Calculated properties

GeSi3 (P-6m2) was studied in DFT-PBEsol, where its standard entropy at 298.15 K equals 91.24 J/(mol K).

Within DFT-r2SCAN, Rh2GaAl (P4/mmm) is found to have an E_above_hull of 2 meV/atom, a cohesion energy of 5.27 eV atom⁻¹, a N(E_F) of 0.27 per eV per atom, an unrenormalized Sommerfeld coefficient γ_0 of 2.52 mJ/(mol K²) and a volumetric mass density of 9.41 g/cm3.

Zr6FeZn2 (P-62m) was studied in DFT-r2SCAN, where its E_above_hull equals 52 meV/atom, its cohesion energy equals 4.76 eV atom⁻¹, its N(E_F) equals 1.08 per eV per atom, its unrenormalized Sommerfeld coefficient γ_0 equals 22.95 mJ/(mol K²) and its volumetric mass density equals 6.86 g/cm3.

amorphous Si0.51La0.3Zr0.19O1.023N0.551 was studied in r2SCAN+rVV10 (remark: a learned potential made the glass), where its vibrational entropy S_vib at 300 K equals 2.10 k_B per atom and its E_ZPE equals 83.9 meV/atom.

Within DFT-r2SCAN, HoRuGe (Pnma) is found to have an E_above_hull of 49 meV/atom, a N(E_F) of 0.75 per eV per atom, an unrenormalized Sommerfeld coefficient γ_0 of 5.28 mJ/(mol K²) and a volumetric mass density of 10.23 g/cm3.

Ba2Cu2In (C2/c) was studied in DFT-r2SCAN, where its E_above_hull equals 91 meV/atom, its cohesion energy equals 3.02 eV atom⁻¹, its N(E_F) equals 0.65 per eV per atom, its unrenormalized Sommerfeld coefficient γ_0 equals 7.70 mJ/(mol K²) and its volumetric mass density equals 6.07 g/cm3.

MgHfPd2Bi2 (I-42d) was studied in DFT-r2SCAN, where its E_above_hull equals 0.0 meV/atom, its cohesion energy equals 4.03 eV atom⁻¹, its N(E_F) equals 0.02 per eV per atom, its unrenormalized Sommerfeld coefficient γ_0 equals 0.36 mJ/(mol K²), its volumetric mass density equals 10.26 g/cm3 and its energy of formation including the spin-orbit interaction equals -0.512 eV atom⁻¹.

Mo2CrRuN4 (P-3m1) (P-3m1 order with 9% unlike pairs) was studied in PBEsol+DMFT, where its γ equals 18.680 mJ/(mol K²).

Mo3W3Si2 (R32) was studied in PBEsol+DMFT, where its γ equals 8.936 mJ/(mol K²).

Li2Ba3TaO6 (P-3m1) was studied in DFT-r2SCAN, where its E_above_hull equals 22 meV/atom, its cohesion energy equals 5.61 eV atom⁻¹, its N(E_F) equals 0.13 per eV per atom, its unrenormalized Sommerfeld coefficient γ_0 equals 3.6 mJ/(mol K²), its volumetric mass density equals 5.67 g/cm3 and its energy of formation including the spin-orbit interaction equals -2.752 eV atom⁻¹.

Within r2SCAN+rVV10, harmonic, at constant volume, Ca3N (R-3c) is found to have a harmonic heat capacity C_V at 298 K (r2SCAN) of 89.6 J/(mol K).

Within DFT-PBEsol, KMgSb (P4/nmm) is found to have a standard entropy at 298.15 K of 118.05 J/(mol K).